Calculated properties

cubic Sr₃GeO₅ (No. 215) by LDA => cell volume V (9 atoms) 142.3 Å³
Zr2N (I41/amd) by TM => volume of the unit cell (12 atoms) 195.5 Å³
hexagonal NbAuAl intermetallic (No. 194) by AM05 => cell volume (Z = 2) 98.58 Å³, volume per atom 16.43 Å³
zinc blende MgSe (No. 216) by PBE => volume of the unit cell 215.1 Å³, number of atoms in the cell 8